Computed values

[r²SCAN+rVV10] monoclinic Nb2AgSe4S2 (C2/m): heat of formation = -0.71 eV/atom
[DFT-r2SCAN] tetragonal BiPd14Mn (P4/mmm): heat of formation = -0.15 eV/atom
[PET-OMat-S (machine-learned potential)] rhombohedral Ga2ZnCuZr4 (R-3m): heat of formation = -0.36 eV/atom
[DFT-r2SCAN] monoclinic Ir3Ni2Co (C2/m): heat of formation = 0.02 eV/atom
[r²SCAN+rVV10] tetragonal Sm2O2Te (I4/mmm): heat of formation = -3.27 eV/atom
[DFT-r2SCAN] orthorhombic GaTlCs6Sb4 (I222): heat of formation = -0.52 eV/atom
[DFT-HSE06] trigonal TaTiZr2S8 (P-3m1) (remark: doubtful: it includes the strain energy of another functional's geometry): heat of formation = -1.45 eV/atom
[DFT-r2SCAN] Pt2P (P4/mmm): heat of formation = -0.23 eV/atom
[DFT-HSE06] α-zinc silicate: heat of formation = -2.18 eV/atom; vs experimental value: formation enthalpy -1636.5 kJ/mol, or -2.423 eV/atom (willemite, 298 K)
[DFT-r2SCAN] tetragonal Rh2Ru4TiTa (P4/mmm): heat of formation = -0.36 eV/atom
[r²SCAN+rVV10] trigonal AlY3Sb4 (P3m1), without spin polarization: heat of formation = -1.05 eV/atom
[DFT-r2SCAN] NbIn (P21/m): heat of formation = -0.04 eV/atom
[r²SCAN+rVV10] triclinic SnAg2KBr8 (P-1): heat of formation = -0.75 eV/atom
[DFT-HSE06] rhombohedral In2CdGeO6 (R3) (remark: doubtful: it includes the strain energy of another functional's geometry): heat of formation = -1.52 eV/atom
[DFT-r2SCAN] tetragonal AgPt5As (P4/mmm): heat of formation = -0.11 eV/atom
[r²SCAN+rVV10] Mg2HgTe3 (Cc): heat of formation = -0.73 eV/atom
[MACE-MPA-0 (machine-learned potential)] orthorhombic In2AlCu3Y3 (Amm2), Amm2 configuration, 33% heteroatomic pairs: heat of formation = -0.44 eV/atom
[DFT-r2SCAN] cubic Pd20U3Si6 (Fm-3m): heat of formation = -0.70 eV/atom
[DFT-r2SCAN] monoclinic Au3AgPd4 (P2/m): heat of formation = -0.08 eV/atom
[DFT (LDA)] orthorhombic Ru4Sr2Si2AsP (Amm2): heat of formation = -0.79 eV/atom
[DFT-PBEsol] rhombohedral SnCdBr6 (R-3): heat of formation = -0.81 eV/atom
[DFT-HSE06] monoclinic InCa2SbO6 (C2/m): heat of formation = -2.21 eV/atom
[DFT-r2SCAN] orthorhombic NaKO (Cmce): heat of formation = -1.16 eV/atom
[WC] orthorhombic YCa3NP2 (Immm) (remark: doubtful: it includes the strain energy of another functional's geometry): heat of formation = -1.31 eV/atom
[DFT-PBEsol] monoclinic Fe2TeSeS2 (Pm): heat of formation = -0.43 eV/atom
[r²SCANh] trigonal GaInAg2O4 (P-3m1): heat of formation = -1.29 eV/atom
[DFT-r2SCAN] orthorhombic Tc2MoSi (Ama2): heat of formation = -0.24 eV/atom
[DFT-PBEsol] LiK2AlCl6 (Fm-3m): heat of formation = -1.83 eV/atom
[DFT-r2SCAN] monoclinic Rh3Tb2Si5 (C2/c): heat of formation = -1.04 eV/atom
[r²SCAN+rVV10] monoclinic NbMnTe5 (P2_1/m): heat of formation = -0.42 eV/atom
[DFT-r2SCAN] NbMo2TcGa3Al17 (P312): heat of formation = -0.25 eV/atom
[DFT-PBE] kesterite CZGSe: heat of formation = -0.36 eV/atom